CuGaOSe (space group #160) was studied in MACE-MPA-0 (machine-learned potential), where its unit cell volume (hexagonal axes, 12 atoms) equals 205.0 Å³.